- Zr2Ni2Zn (Immm): DFT (r2SCAN) zz component of the Zr electric-field-gradient tensor in its principal axis system 2.38 ×10²¹ V/m², EFG asymmetry parameter η at the Zr site 0.80, Zr NQCC (absolute value) 10.1 MHz, frequency of the uppermost Zr NQR line 2.77 MHz, zz component of the Ni electric-field-gradient tensor in its principal axis system 3.84 ×10²¹ V/m², EFG asymmetry parameter η at the Ni site 0.72
- amorphous MgAl2O4, electrons trapped by the film itself, mean over sites: hybrid DFT (HSE06) (remark: this method failed its lab check; a learned potential made the glass; often metastable) (0/-) acceptor level above the valence band 5.42 eV, (0/-) acceptor level below the conduction band -0.24 eV, (-/2-) double acceptor level above the valence band 5.07 eV, (-/2-) double acceptor level below the conduction band 0.10 eV, (0/2-) transition level above the valence band 5.24 eV, (0/2-) transition level below the conduction band -0.07 eV
- ReKCsF6 (No. 163): DFT (r2SCAN) me* (DOS) 30 mₑ, conduction-band effective DOS at 300 K 4.1e+21 cm^-3, energy offset of the next same-spin conduction band 0.00 eV, spin splitting between the conduction band edges 0.89 eV, valence-band density-of-states effective mass 30 mₑ, hole effective density of states (Nv) at 300 K 4.2e+21 cm^-3
- Ru2CaGeAs (No. 107), +0.5% equibiaxial strain in (100): DFT (r2SCAN) (remark: without LO-TO splitting) highest optical phonon frequency at Γ 282 1/cm
- EuCsSiS4 (No. 19): r2SCAN+rVV10 rms displacement u_rms of Cs along [100] at T = 298 K 0.213 Å, Cs rms displacement from equilibrium along b, ⟨u_b²⟩^(1/2), at 298 K 0.145 Å, √⟨u_c²⟩ of Cs at 298 K 0.128 Å, rms displacement u_rms of Eu along [100] at T = 298 K 0.103 Å, Eu rms displacement from equilibrium along b, ⟨u_b²⟩^(1/2), at 298 K 0.110 Å, √⟨u_c²⟩ of Eu at 298 K 0.116 Å
- C14H6Cl2CuN2O8 (No. 2): r2SCAN+rVV10 stiffness coefficient c44 2.2 GPa, stiffness coefficient c55 3.8 GPa, stiffness coefficient c66 10.9 GPa, stiffness coefficient c14 1.2 GPa, stiffness coefficient c15 1.5 GPa, stiffness coefficient c16 -1.6 GPa
- AgI(110)/InGaSb2(112) [zincblende (110)] stack, lattice match 2: r2SCAN+rVV10 interfacial work of separation 0.67 J m-2, d_min across the interface 2.65 Å, interface dipole barrier 0.45 eV
- Bi2IrZr4 (No. 140): DFT (r2SCAN) real relative permittivity (n² − k²) at 633 nm 6.4, imaginary part of the dielectric function at 633 nm 20
- C17H12ClN3O5 (No. 2): r2SCAN+rVV10 effective mass of electrons at an angle of 25° to [101] 15 mₑ, effective mass of electrons at an angle of 11° to [1−1−1] 27 mₑ
- Ag3Te2 (No. 113): r2SCAN+rVV10 intraband plasma frequency 2.67 eV, rms Fermi velocity ⟨v_F²⟩^(1/2) 3.10 ×10⁵ m/s, ρλ 22.5 ×10⁻¹⁶ Ω m², smallest intraband plasma frequency 2.58 eV, largest principal plasma frequency 2.72 eV, ρλ product along the best axis 21.7 ×10⁻¹⁶ Ω m²
- ordered Sn0.5Ge0.5O2 (No. 119), -1% equibiaxial strain in (001): DFT (r2SCAN) lowest zone-center optical phonon frequency (negative if imaginary) 163.3 1/cm, mean κ_lat (T = 300 K) 14.37 W/mK, κL perpendicular to c at 300 K 15.58 W/mK, κL,c(300 K) 11.95 W/mK, isotropic average of the lattice thermal conductivity tensor at 300 K in the absence of isotopic disorder 14.59 W/mK
- Si2H2Cl4 (No. 14), uniaxial strain ε = +1.5% along [001]: LAK (remark: doubtful) hole eff. mass (directional harmonic avg.) 7.014 mₑ
- Ga2O3/In2AsP: DFT (r2SCAN) (remark: a learned potential made the glass; this method failed its lab check) gate dielectric density 4.987 g/cc, high-frequency dielectric constant of the insulator 3.396
- Ga3Ir2Sc3 (No. 189): DFT (r2SCAN) intraband plasma frequency 4.01 eV, rms Fermi velocity ⟨v_F²⟩^(1/2) 5.03 ×10⁵ m/s, ρλ 16.4 ×10⁻¹⁶ Ω m², smallest intraband plasma frequency 3.38 eV, largest principal plasma frequency 5.04 eV, ρλ product along the best axis 11.0 ×10⁻¹⁶ Ω m²
- GaTi3N2 (No. 194), pressure: 5 GPa: DFT (r2SCAN) density of states N(E) averaged over approximately EF ± 0.4 eV 0.457 states/eV per atom
- (100) CaCo3P4O14 surface (No. 14), O (out of PO) termination above half a layer of Ca, P (out of PO) and O: r2SCAN+U offset of the empty surface band minimum below the bulk CBM 0.13 eV, tensile surface stress τ averaged over in-plane directions 0.0 N/m
- SrTiSb (I4/mmm): hybrid DFT (HSE06) lowest zone-center optical phonon frequency (negative if imaginary) 82.17 1/cm
- BeCd4Te5 (No. 82): DFT (r2SCAN) maximum directional lattice thermal conductivity at 300 K from the Boltzmann transport equation with r2SCAN 4.04 W/mK
- Mo2TeSeS2 (P3m1): r2SCAN+rVV10 B0 52 GPa
- C3H4LiN7O (No. 2): r2SCAN+rVV10 average Li Bader charge 0.90 e, average C Bader charge 1.21 e, average O Bader charge -1.35 e, average N Bader charge -0.70 e, average H Bader charge 0.42 e
- AgHg2GaTe4 (I-4): DFT (r2SCAN) (remark: without LO-TO splitting) highest optical phonon frequency at Γ 200 1/cm
- In3CuAs2Se2 (No. 115): r2SCAN+rVV10 stiffness coefficient c11 104 GPa, stiffness coefficient c12 31.2 GPa, stiffness coefficient c13 51.2 GPa, stiffness coefficient c33 80.1 GPa, stiffness coefficient c44 34.1 GPa, stiffness coefficient c66 15.8 GPa
- AuPtZr (No. 107): DFT (r2SCAN) dNN(Zr–Pt) 2.83 Å, dNN(Pt–Au) 2.84 Å
- LiVO3 (lithium metavanadate) (No. 4): DFT (r2SCAN) ion-clamped dielectric constant 3.10, minimum optical phonon frequency at q = 0 67 1/cm, top of the phonon spectrum at Γ with the LO–TO correction applied 1026 1/cm